DFT results

According to r²SCAN, Sc6GeSe5 [Pmmm] has a unit cell volume (Z = 1) of 246.1 Å³.